{"compound": "La6SnS4", "space_group": "Cmcm", "method": "r²SCAN+rVV10", "site moments (Sn) [μB]": -0.03}
{"compound": "Fe5CoSi2", "space_group": "P-4m2", "method": "r²SCAN", "site moments (Co) [μB]": 1.18, "site moments (Si) [μB]": -0.08}